scandium gallium oxide ScGaO3 in C2/m by HSEsol -> formation enthalpy -2.94 eV atom⁻¹
rock-salt yttrium monobismuthide in Fm-3m by r2SCAN+rVV10 -> DOS at the Fermi level (SOC included) 0.15 per eV per atom
intermetallic La2MgPt3Ga4 in P-4m2 by r²SCAN -> real dielectric function ε1(633 nm) -5.2, ε″(633 nm) 13
WMo3Te4Se4 in P3m1 by HSE -> calculated bandgap 0.76 eV
Ba4N2HBr in R-3m by GGA-PBEsol (remark: doubtful) -> low-frequency dielectric constant 87.4
titanium tin oxide TiSn2O4 in P42/mbc, (111) face, terminated by O over O (out of SnO), Sn (out of SnO) and Sn by r²SCAN -> outward relaxation of surface O atoms relative to the slab center -0.24 Å
barium magnesium chloride Ba2MgCl6 in P-62m by GGA-PBEsol -> mean atomic volume 24.5 Å³/atom
potassium lead lanthanum bromide KPb2LaBr8 in P2/m by r2SCAN+rVV10 shifted to the HSE06 gap -> absorption threshold for vertical transitions at α = 1 μm⁻¹ 4.23 eV, calculated absorption onset energy minus bandgap 0.34 eV, absorption threshold for vertical transitions at α = 10 μm⁻¹ 4.41 eV, optical absorption coefficient for vertical transitions at a wavelength of 589 nm 0.00 per μm, ideal solar conversion efficiency of a 0.5 micron thick PV cell without phonon-assisted absorption 0.0 %
radium vanadium nitride RaVN2 in Cmce by r2SCAN shifted to the HSE06 gap -> calculated absorption onset energy minus bandgap 0.18 eV, absorption threshold for vertical transitions at α = 10 μm⁻¹ 1.39 eV, optical absorption coefficient for vertical transitions at a wavelength of 589 nm 18 per μm, ideal solar conversion efficiency of a 0.5 micron thick PV cell without phonon-assisted absorption 28.0 %
Ni(111) on top of LaAlO3(10−10) by r2SCAN+rVV10 with HSE06 band edges -> n-SBH 2.05 eV
zirconium zinc aluminum nitride Zr4ZnAlN2 in P-6m2 by r²SCAN -> stiffness coefficient c11 273 GPa, stiffness coefficient c12 76.3 GPa, stiffness coefficient c13 93.4 GPa, stiffness coefficient c33 231 GPa, stiffness coefficient c44 101 GPa
cadmium germanium nitride in I-42d by r²SCAN -> average phonon frequency of the Cd atoms 127 cm-1, average phonon frequency of the Ge atoms 275 cm-1, average phonon frequency of the N atoms 562 cm-1
intermetallic Zr2Pt2Au in P4/mbm by r²SCAN -> free-carrier plasma frequency 4.24 eV, √⟨v_F²⟩ 4.61 ×10⁵ m/s, λ × ρ0 13.6 ×10⁻¹⁶ Ω m², minimum plasma frequency 3.63 eV, max. plasma freq. 5.25 eV, electrical resistivity times electron mean free path (ρ·λ) for transport along the best axis 10.2 ×10⁻¹⁶ Ω m²
intermetallic Pd9Al2Cd in P-3m1 by LDA -> formation enthalpy -0.50 eV atom⁻¹
sodium thallium gallium bromide Na2Tl3GaBr6 in C2/m by r2SCAN+rVV10 -> effective hole mass parallel to b 0.37 m₀, hole effective mass along the c axis 0.38 m₀, hole effective mass along a* 43 m₀
yttrium ruthenium indium silicide Y2Ru5InSi2 in P4/mbm by r²SCAN -> colour parameter L* 72, CIE 1976 a* coordinate 0.00, b* value -4, C* (CIELAB color) 4